1. ilmenite-type MgSnO3 in R-3: r2SCAN+rVV10 total spin moment per formula unit 0.00 μB